DFT results

## FeCsF₄ (No. 51)
r2SCAN+U results
hole mass (along b): 3.0 m_e
hole mass (along a): 5.1 m_e
hole mass (along c): 34 m_e

## V₂TaTiO₆ (No. 1)
r2SCAN+U results
hole mass (at 18° from the normal to the bc plane): 2.9 m_e
hole mass (at 16° from b): 7.6 m_e
hole mass (at 10° from c): 14 m_e

## CaBa₂Se₃ (No. 70)
r2SCAN+rVV10 results
hole mass (along b): 0.74 m_e
hole mass (along c): 0.86 m_e
hole mass (along a): 0.88 m_e

## Ba₂OsO₆H (No. 8)
r2SCAN results
hole mass (along b): 4.1 m_e
hole mass (at 4° from the normal to the ab plane): 5.8 m_e

## Na2Ca3CeSe6 (C2/m)
r2SCAN+rVV10 results
hole mass (at 4° from a): 1.4 m_e
hole mass (along b): 1.9 m_e
hole mass (at 4° from the normal to the ab plane): 4.0 m_e

## VTlK₂O₄ (No. 59)
r2SCAN results
hole mass (along c): 3.1 m_e
hole mass (along b): 3.3 m_e
hole mass (along a): 5.7 m_e

## SnCoCaO₄ (No. 74)
r2SCAN+U results
hole mass (along a): 1.3 m_e
hole mass (along b): 32 m_e

## BeBaH₄ (No. 137)
r2SCAN results
hole mass (in the ab plane): 0.81 m_e
hole mass (along c): 8.6 m_e

## C6H20N2S6 (P2/c)
r2SCAN+rVV10 results
hole mass (at 9° from the normal to the bc plane): 1.7 m_e
hole mass (along b): 3.5 m_e
hole mass (at 9° from c): 4.4 m_e

## Tl₄TeCl₂ (No. 122)
r2SCAN+rVV10 results
hole mass (in the ab plane): 0.55 m_e
hole mass (along c): 2.2 m_e

## AlPdF₆ (No. 2)
r2SCAN results
hole mass (at 5° from [1−11]): 10 m_e

## Tl₂POF₅ (No. 107)
r2SCAN+rVV10 results
hole mass (in the ab plane): 0.98 m_e
hole mass (along c): 3.6 m_e

## Cs3Ca2At2Br5 (I4/mmm)
r2SCAN+rVV10 results
hole mass (in the ab plane): 2.0 m_e

## Ru₃PaBa₄O₁₂ (No. 8)
r2SCAN results
hole mass (along b): 2.3 m_e
hole mass (at 6° from c): 9.6 m_e
hole mass (at 6° from the normal to the bc plane): 32 m_e

## Ag₃LiNa₂Cl₆ (No. 12)
r2SCAN results
hole mass (at 11° from the normal to the ab plane): 1.7 m_e
hole mass (at 11° from a): 3.5 m_e
hole mass (along b): 4.1 m_e

## K2PbTe3O12 (R-3m)
r2SCAN results
hole mass (in the ab plane): 9.1 m_e
hole mass (along c): 2.8 m_e